r2SCAN+rVV10 run on Na2Cu(C3H2O3N3)4·6H2O (P-1, No. 2) finished: unit cell volume (65 atoms) = 588.2 Å³
r²SCAN run on Ta4CoSi (tantalum cobalt silicide) (P4/mcc, No. 124) finished: unit cell volume = 189.4 Å³, number of atoms in the cell = 12
r²SCAN run on Hf-Ni-Ir-Al compound HfNiIrAl (F-43m, No. 216) finished: unit cell volume = 237.8 Å³, number of formula units Z = 4
r²SCAN run on Sr3Cu2O4 (C2/m) finished: unit cell volume (Z = 2) = 303.1 Å³
LDA run on ordered Li2Si0.5Ge1.5O5 (P1, No. 1) finished: unit cell volume (18 atoms) = 213.0 Å³, volume per atom = 11.83 Å³
r2SCAN+rVV10 run on Y2Zn2Se5 (yttrium zinc selenide) (Cm, No. 8) finished: unit cell volume (108 atoms) = 2784 Å³, volume per atom = 25.78 Å³
HSE06 run on Pb5Sn3Se8 (lead tin selenide) (R-3m, No. 166) finished: unit cell volume (hexagonal axes, Z = 3) = 1373 Å³
rev-vdW-DF2 run on V3ZrS8 (vanadium zirconium sulfide) (R-3m, No. 166) finished: unit cell volume (hexagonal axes, Z = 3) = 673.1 Å³
LAK run on zinc blende mercuric selenide finished: unit cell volume (8 atoms) = 252.3 Å³
r2SCAN+U run on chromic oxide (P321, No. 150) finished: unit cell volume = 388.0 Å³, number of atoms in the cell = 40
rev-vdW-DF2 run on Ge1 In2 Te4 (R-3m, No. 166) finished: unit cell volume (hexagonal axes, 21 atoms) = 632.6 Å³
PBE run on C1 Si4 (C2, No. 5) finished: unit cell volume = 313.5 Å³, number of atoms in the cell = 20, volume per atom = 15.68 Å³
rev-vdW-DF2 run on Ru-Ga compound RuGa2 (Fddd, No. 70) finished: unit cell volume (24 atoms) = 346.8 Å³
BLYP run on Ni-Cu-In compound NiCuIn (I4mm, No. 107) finished: unit cell volume = 93.72 Å³, number of atoms in the cell = 6
MACE-MPA-0 (a learned potential that was trained on PBE), at its own relaxed structure and not DFT's run on hexagonal hafnium diboride finished: unit cell volume (Z = 1) = 29.94 Å³, volume per atom = 9.980 Å³
r2SCAN+rVV10 run on Na2YGaCl6 (sodium yttrium gallium chloride) (R3, No. 146) finished: unit cell volume (hexagonal axes) = 801.0 Å³, number of atoms in the cell = 30